First-principles data

Mn₃SiN in I4/mcm / DFT (r2SCAN) / net magnetic moment 0.43 μB/atom
BaMg₂Si₂ (barium magnesium silicide) in I4/mmm / DFT (r2SCAN) / unscreened plasma energy of free electrons 1.98 eV / least unscreened plasma energy over polarisations 1.69 eV / lowest plasmon 12.21 eV / sunlight absorbed by an opaque piece 55 % / daylight through a 10 nm film 23 % / width of hyperbolic range 0.00 eV